We ran r2SCAN on YMn2Al in Pmc2_1 and found that its net moment is 0.00 μB/formula unit.
We ran r2SCAN on LiLuF4 in I4_1/amd and found that its net moment is 0.00 μB/formula unit.
When UNb2O7 in Cmcm is calculated with r2SCAN (remark: the magnetic order is undecided), the net moment is 1.99 μB/formula unit.
We ran r2SCAN+U on CsCrF6 in R-3m (remark: the magnetic order is undecided) and found that its net moment is 1.00 μB/formula unit.